First-principles data

RuMo5Al2 (space group P-4m2); HSE06; calculated E_gap: 0.00 eV
hexagonal Na2MgSn (space group P63/mmc); HSE06; calculated E_gap: 0.27 eV
orthorhombic CdAl2SiN4 (space group Cmc21); HSE06; calculated E_gap: 3.61 eV
monoclinic CsCu3Se2 (space group C2/m); r2SCAN+rVV10; calculated E_gap: 0.53 eV